Within MACE-MPA-0 (machine-learned potential), Zr3TiS in Pm-3m is found to have a cell volume V (Z = 1) of 112.5 Å³. Within MACE-MPA-0+D3(BJ) (machine-learned potential), orthorhombic CaCl2 in Pnnm is found to have a cell volume V of 164.1 Å³ and a number of formula units Z of 2.